First-principles data

[HSE06 hybrid DFT] WP₂ in #71: unit cell volume (12 atoms) = 176.8 Å³
[r2SCAN meta-GGA] Mo₂V in #164: unit cell volume (3 atoms) = 44.38 Å³
[r2SCAN meta-GGA] Rb3OsO4 in I4/mmm: unit cell volume = 320.5 Å³, number of formula units Z = 2, volume per atom = 20.03 Å³
[DFT-LDA] GaMgSr in #62: unit cell volume (12 atoms) = 305.9 Å³, volume per atom = 25.49 Å³
[r2SCAN meta-GGA] ZnPd₅Zr in #123: unit cell volume = 113.0 Å³, number of atoms in the cell = 7, volume per atom = 16.15 Å³
[GAM] InAg₂BS₄ in #82: unit cell volume (16 atoms) = 344.0 Å³, volume per atom = 21.50 Å³
[DFT (PBE)] anti-Th3P4-type Y₄Sb₃: unit cell volume (28 atoms) = 780.4 Å³
[DFT (PBE)] ZrTiO4 in P-4m2: unit cell volume (6 atoms) = 64.85 Å³
[DFT-LDA] CuPt-ordered GaInP₂: unit cell volume (hexagonal axes, 12 atoms) = 269.2 Å³
[r²SCAN+rVV10] WHfTe3S in Cm: unit cell volume (12 atoms) = 310.0 Å³
[DFT (PBEsol)] Cs2Pb2Cl5Br in Amm2: unit cell volume (20 atoms) = 707.8 Å³, volume per atom = 35.39 Å³
[SevenNet-l3i5+D3(BJ) (machine-learned potential)] La₂CH₂ in #119: unit cell volume (Z = 2) = 262.6 Å³
[r²SCAN+SOC] Cu₃AsS₄ in #215: unit cell volume (Z = 1) = 145.4 Å³, volume per atom = 18.17 Å³
[HSE06 hybrid DFT] Al₂SrTe₄ in #97: unit cell volume (Z = 2) = 469.7 Å³
[DFT (PBEsol)] Zn₃S₂Se in #160: unit cell volume (hexagonal axes, Z = 3) = 364.2 Å³, volume per atom = 20.23 Å³
[PW91] SiPb in #119: unit cell volume = 98.56 Å³, number of formula units Z = 2, volume per atom = 24.64 Å³